Computed values

## B-V₂O₅
SevenNet-0 (machine-learned potential) results
unit cell volume: 300.5 Å³
number of atoms in the cell: 28

## BaV₂O₅(SeO₃) (Pnma)
optB86b-vdW results
unit cell volume: 672.0 Å³
number of atoms in the cell: 48

## WMo₅Al₂ (P4̄m2)
r2SCAN meta-GGA results
unit cell volume: 121.3 Å³
number of formula units Z: 1

## Ta2SnSe6 (C2/m)
PBE+D3(BJ) results
unit cell volume: 410.0 Å³
number of formula units Z: 2
volume per atom: 22.78 Å³

## Cd₂Hg₂SSe₃ (Amm2)
Stillinger-Weber (force field) results
unit cell volume: 434.3 Å³
number of formula units Z: 2

## CrAs2 (P63/mmc)
MS2 results
unit cell volume: 100.8 Å³
number of formula units Z: 2

## NiPd₃Zn₄ (I4/mmm)
r2SCAN meta-GGA results
unit cell volume (16 atoms): 214.1 Å³

## ZrCd₂ (Fd3̄m)
DFT-LDA results
unit cell volume: 484.0 Å³
number of formula units Z: 8

## Ba₂Cu₂O₃ (C2/m)
r2SCANh results
unit cell volume: 295.0 Å³
number of atoms in the cell: 14

## Sn₂TcO₆ (Pbcn)
r2SCAN meta-GGA results
unit cell volume (Z = 4): 417.6 Å³

## YScSn (Pnma)
r2SCAN meta-GGA results
unit cell volume (12 atoms): 318.7 Å³

## ZrMo3N4 (P2/m)
DFT (PBE) results
unit cell volume: 84.79 Å³
number of formula units Z: 1

## HgF (I4/mmm)
rev-vdW-DF2 results
unit cell volume: 150.2 Å³
number of atoms in the cell: 8

## HgZn₂SeTe₂ (P3m1)
SevenNet-l3i5 (machine-learned potential) results
unit cell volume (6 atoms): 179.6 Å³
volume per atom: 29.93 Å³

## ordered Zr₀.₂₅Ti₀.₇₅S₂ (Cmmm)
DFT (PBEsol) results
unit cell volume (24 atoms): 477.3 Å³
volume per atom: 19.89 Å³

## NaTaOCl₄ (C2)
HSE06+D3(BJ) results
unit cell volume (Z = 2): 306.5 Å³